Simulation summary

1. Li4PoTe [P4/mmm]: DFT (r2SCAN) unit-cell volume (6 atoms) 144.4 Å³
2. Br7 S1 Zr3 [#156]: r²SCAN+rVV10 unit-cell volume (11 atoms) 307.1 Å³
3. H1 La2 O6 Ta1 [#14]: hybrid DFT (HSE06) unit-cell volume (Z = 4) 491.2 Å³, volume per atom 12.28 Å³
4. Ti2Ru3AgAl2 [I-4m2]: PET-MAD-S 1.6 (machine-learned potential) unit-cell volume 229.9 Å³, number of formula units Z 2
5. NbTi2Si3C6 [P3m1]: DFT (r2SCAN) unit-cell volume 143.2 Å³, number of atoms in the cell 12, volume per atom 11.93 Å³
6. Cd1 Te2 Zn1 [#160]: SevenNet-l3i5 (machine-learned potential) unit-cell volume (hexagonal axes, 12 atoms) 394.9 Å³
7. GaB7In4P8As4 [Fmm2]: PET-OMat-S (machine-learned potential) unit-cell volume (Z = 4) 1663 Å³, volume per atom 17.32 Å³
8. HfCdGa2 [C2/m]: DFT (r2SCAN) unit-cell volume (Z = 2) 143.1 Å³
9. Al3 Ga1 N4 [#115]: DFT (PBEsol) unit-cell volume 85.60 Å³, number of formula units Z 1, volume per atom 10.70 Å³
10. Ba2 O3 Sn1 [#62]: DFT (r2SCAN) unit-cell volume (Z = 4) 507.6 Å³
11. Au1 Ga1 Se1 Te1 [#24]: DFT (PBEsol) unit-cell volume 428.7 Å³, number of formula units Z 4
12. Bi3 Nb1 O7 [#20]: DFT (r2SCAN) unit-cell volume (Z = 4) 654.7 Å³
13. Al2 Ni1 Pt1 [#119]: DFT (r2SCAN) unit-cell volume (8 atoms) 105.6 Å³, volume per atom 13.21 Å³
14. Ba7Ga2Sb6 [R3]: DFT (r2SCAN) unit-cell volume (hexagonal axes, 45 atoms) 1698 Å³
15. Ge1 Ni6 Sn1 [#187]: DFT (r2SCAN) unit-cell volume 94.48 Å³, number of formula units Z 1, volume per atom 11.81 Å³
16. CsNaMg2Sb2 [P4mm]: DFT (PBEsol) unit-cell volume 200.5 Å³, number of formula units Z 1, volume per atom 33.42 Å³
17. Mg1 Ni4 Y1 [#216]: DFT (r2SCAN) unit-cell volume (Z = 4) 333.8 Å³
18. V2TaWGe8 [P-1]: HSE12 unit-cell volume 177.3 Å³, number of atoms in the cell 12, volume per atom 14.78 Å³
19. Au1 Sb3 [#139]: MACE-MPA-0 (machine-learned potential) unit-cell volume (Z = 2) 200.8 Å³
20. Rh2 Sn1 V1 [#225]: DFT (PBEsol) unit-cell volume 242.8 Å³, number of formula units Z 4
21. Al3 Cu1 [#65]: DFT (PBEsol) unit-cell volume 117.6 Å³, number of formula units Z 2
22. C1 In2 O1 [#166]: DFT (r2SCAN) unit-cell volume (hexagonal axes, 24 atoms) 356.0 Å³
23. Ba1 Bi1 O3 [#146]: DFT (PBEsol) unit-cell volume (hexagonal axes, 30 atoms) 536.9 Å³, volume per atom 17.90 Å³
24. Si2 Ta1 Ti2 [#127]: DFT (r2SCAN) unit-cell volume 152.0 Å³, number of atoms in the cell 10
25. Mo2 Ta8 W1 [#12]: DFT (r2SCAN) unit-cell volume 380.8 Å³, number of formula units Z 2
26. Ga2 Ge2 Y5 [#8]: hybrid DFT (HSE06) unit-cell volume 437.9 Å³, number of atoms in the cell 18
27. In1 Nb6 Ti1 [#200]: SevenNet-0 (machine-learned potential) unit-cell volume 150.4 Å³, number of atoms in the cell 8
28. Nb1 O10 P2 Sb1 [#99]: SevenNet-0 (machine-learned potential) unit-cell volume (Z = 1) 170.8 Å³, volume per atom 12.20 Å³
29. NbTa3Si4 [Pmm2]: DFT (PBE) unit-cell volume 128.6 Å³, number of formula units Z 1
30. Al1 Co3 Fe2 [#123]: PET-OMat-S (machine-learned potential) unit-cell volume (6 atoms) 69.50 Å³
31. Ba1 O3 Pb2 [#15]: DFT (r2SCAN) unit-cell volume (24 atoms) 522.7 Å³, volume per atom 21.78 Å³
32. Rh3 Zr7 [#186]: DFT (r2SCAN) unit-cell volume (20 atoms) 417.2 Å³